* Al2InGa2As5 (Cm): PBEsol+D3(BJ) unit cell volume 465.0 Å³, number of atoms in the cell 20
* B1 yttrium nitride: LDA volume of the conventional unit cell (Z = 4) 111.2 Å³